First-principles data

Q: What does DFT-r2SCAN give for B5RhZr2 [#166]?
A: The net magnetization is 0.00 μB per atom.

Q: What does PBEsol+SOC give for CrO6Sn2 [#136] (uniaxial strain ∥ [110]: -2.4%)?
A: The net magnetization is 0.22 μB per atom.

Q: What does DFT-r2SCAN give for B6MgScTi [#183]?
A: The net magnetization is 0.00 μB per atom.

Task: estimate the DFT-r2SCAN result for MoOs3Ti4 [#229].
Answer: net magnetization 0.00 μB per atom

Task: estimate the r2SCAN+rVV10 result for BrMnY [#164].
Answer: net magnetization 0.00 μB per atom

Task: estimate the DFT-r2SCAN result for AlCoS7Y3 [#173].
Answer: net magnetization 0.00 μB per atom

Q: What does r2SCAN+U give for CoLa2O6Pd [#148]?
A: The net magnetization is 0.00 μB per atom.

Task: estimate the DFT-r2SCAN result for Ag2AlS4Sn [#82].
Answer: net magnetization 0.12 μB per atom

Q: What does r2SCAN+rVV10 give for CeI4La [#10]?
A: The net magnetization is 0.00 μB per atom.

Q: What does DFT-PBEsol give for FeMn5 [#65] (remark: doubtful)?
A: The net magnetization is 0.04 μB per atom.

Task: estimate the DFT-r2SCAN result for LaY3Co8 [R3m].
Answer: net magnetization 0.67 μB per atom

Q: What does r2SCAN+U give for BCoO3 [#167]?
A: The net magnetization is 0.00 μB per atom.